First-principles data

iron germanide Fe<sub>2</sub>Ge<sub>3</sub> in P-4c2, no. 116
functional: HSE06+D3
magnetic moment per formula unit: 0.00 μB

Mg<sub>24</sub>Zn<sub>4</sub>PdV<sub>3</sub>O<sub>32</sub> in Immm, no. 71
functional: r2SCAN+U
remark: the magnetic order is undecided
magnetic moment: 3.00 μB/formula unit

intermetallic MoFe<sub>3</sub> in Fm-3m, no. 225
functional: r²SCAN
magnetic moment: 6.69 μB/formula unit

Ca<sub>4</sub>N<sub>2</sub>Cl in R-3m, no. 166
functional: r²SCAN
net magnetic moment per formula unit: 0.00 μB